Calculated properties

PBEsol, harmonic gives Zr5C4N (space group R-3m, no. 166) a ratio of upper to lower edge frequency of the lowest phonon band gap (PBEsol, 1 if no gap) of 1.157, a PBEsol zero-point energy of 69.1 meV/atom and a vibrational entropy at 298 K (PBEsol) of 169 J/(mol K).

PBEsol, harmonic gives SmNiTl (space group P-62m, no. 189) (element: Ni) a ratio of upper to lower edge frequency of the lowest phonon band gap (PBEsol, 1 if no gap) of 1.11, a PBEsol zero-point energy of 19.3 meV/atom, a vibrational entropy at 298 K (PBEsol) of 133.2 J/(mol K), a phonon band centre of the Ni sublattice (DFT-PBEsol) of 131 cm⁻¹, a mean force constant of Ni (PBEsol) of 62 N/m and a single-axis r.m.s. vibration amplitude of nickel at 0 K calculated with the PBEsol functional of 0.0489 Å.